First-principles data

crystal, symmetry, system, functional, volume strain εV [%]
Xe, P63/mmc, at 2 GPa, HSE06+D3, -32.17